YScPdCu (P4/nmm, #129) / DFT-r2SCAN / density 6.54 g/cm³ / energy above the convex hull of competing phases 36 meV per atom / cohesive energy 4.59 eV per atom / DOS(EF) 0.71 per eV per atom
ThRh3B (Pm-3m, #221) / DFT-r2SCAN / density 11.91 g/cm³ / cohesive energy 6.62 eV per atom / DOS(EF) 0.078 per eV per atom
TcAgP4 (C2/m) / DFT-r2SCAN / density 5.32 g/cm³ / energy above the convex hull of competing phases 159 meV per atom / cohesive energy 4.03 eV per atom
CoS (F-43m, #216), spin polarization neglected / DFT-r2SCAN / density 5.06 g/cm³ / cohesive energy 4.12 eV per atom / DOS(EF) 1.125 per eV per atom; vs measured: CoS (P63/mmc): cohesive energy = 805 kJ/mol (heats of formation); CoS (amorphous): density = 5.45 g/cm³
ScNiAl (Pnma, #62) / DFT-r2SCAN / density 4.59 g/cm³ / energy above the convex hull of competing phases -15 meV per atom / cohesive energy 4.74 eV per atom / DOS(EF) 0.45 per eV per atom
LaC6 (P6/mmm, #191) / DFT-PBEsol / density 4.53 g/cm³ / DOS(EF) 0.25 per eV per atom
BaAg2TiSe4 (Cc) / DFT-r2SCAN / density 5.03 g/cm³ / energy above the convex hull of competing phases 21 meV per atom / cohesive energy 3.95 eV per atom
Ho3Ir2Cu4Si6 (I4/mmm, #139) / DFT-r2SCAN / density 9.16 g/cm³ / energy above the convex hull of competing phases 3 meV per atom / DOS(EF) 0.26 per eV per atom
CuCr2Te2SeCl (Ima2, #46) / DFT-r2SCAN / density 5.39 g/cm³ / energy above the convex hull of competing phases 79 meV per atom / cohesive energy 3.37 eV per atom / DOS(EF) 0.04 per eV per atom
Ga2(BO3)F3 (P31c, #159) / DFT-r2SCAN / density 4.97 g/cm³ / energy above the convex hull of competing phases 4 meV per atom / cohesive energy 5.16 eV per atom
In3Pb4 (R-3m, #166) / DFT (LDA) / density 10.15 g/cm³ / DOS(EF) 0.44 per eV per atom
LaBiN2 (C2/c, #15) / DFT-r2SCAN / density 8.58 g/cm³ / cohesive energy 4.48 eV per atom
Ca2MgTl3 (P-3m1, #164) / DFT-r2SCAN / density 7.36 g/cm³ / energy above the convex hull of competing phases 13 meV per atom / cohesive energy 2.40 eV per atom / DOS(EF) 0.42 per eV per atom
Lu2Te5O13 (P-1) / r2SCAN+D4 / density 6.71 g/cm³ / energy above the convex hull of competing phases -2 meV per atom
Lu2BiAs (P63/mmc) / DFT-r2SCAN / density 10.01 g/cm³ / energy above the convex hull of competing phases 33 meV per atom / cohesive energy 4.72 eV per atom / DOS(EF) 0.16 per eV per atom
AuIn3 (Pm-3m, #221) / DFT-r2SCAN / density 9.00 g/cm³ / energy above the convex hull of competing phases 13 meV per atom / cohesive energy 2.88 eV per atom / DOS(EF) 0.34 per eV per atom